Calculated properties

WCrNi (space group Imma), +2% biaxial strain in the (010) plane by PET-MAD-S 1.6 (machine-learned potential) => volume 13 Å^3/atom